Simulation summary

PuBa2CsO5 (Immm) | HSE06 | theoretical energy gap 2.70 eV
Zn2Cu2Sr3As4 (P-3m1) | HSE06 | theoretical energy gap 0.51 eV